{"formula": "tetragonal Rb2PdSe16", "sg": "P-4b2", "xc": "r2SCAN+rVV10", "bulk modulus B0 [GPa]": 20}
{"formula": "cubic Ba2YbSbO6(110) slab", "sg": "Fm-3m", "case": "terminated by 2 O, with Ba2YbSbO2 beneath", "xc": "r²SCAN", "filled surface-state position with respect to the VB maximum [eV]": 0.18, "isotropic surface stress f (tensile positive) [N/m]": -0.1}
{"formula": "tetragonal Rb2ScSi4O10F", "sg": "I4/m", "case": "holes", "xc": "r2SCAN+SOC", "thermoelectric power (TEP) at 900 K with doping of 1e+18 per cubic centimetre [uV/K]": 778, "thermoelectric power (TEP) at 900 K with doping of 1e+19 per cubic centimetre [uV/K]": 579, "thermoelectric power (TEP) at 900 K with doping of 1e+20 per cubic centimetre [uV/K]": 380, "thermoelectric power (TEP) at 900 K with doping of 1e+21 per cubic centimetre [uV/K]": 180}
{"formula": "half-Heusler LiCdP", "sg": "F-43m", "xc": "HSE06", "ΔEf [eV atom⁻¹]": -0.5}
{"formula": "Tl3VSe4", "sg": "I-43m", "case": "+4.5% biaxial strain in the (111) plane, other dimensions held", "xc": "HISS", "computed lowest direct band-gap energy E_dir [eV]": 2.633}
{"formula": "orthorhombic FrK4I5", "sg": "Immm", "xc": "r2SCAN+rVV10", "ΔEf [eV atom⁻¹]": -1.7}
{"formula": "tetragonal Zr5Ni4Al", "sg": "P4/m", "xc": "r²SCAN", "bare Drude plasma energy [eV]": 2.64, "lowest of the three principal unscreened plasma energies [eV]": 2.20, "lowest bulk plasmon energy [eV]": 15.55, "−Re(ε)/Im(ε) at a wavelength of 633 nm": 0.07, "solar absorptance αs (opaque) [%]": 40, "visible transmittance T_vis at a film thickness of 10 nm [%]": 21}
{"formula": "tetragonal Mg(BC4N4)2·2H2O", "sg": "I-42d", "xc": "r2SCAN+rVV10", "hull distance [meV per atom]": 460, "cohesive energy (E_coh) [eV atom⁻¹]": 5.40, "mass per unit volume [g/cm^3]": 1.41}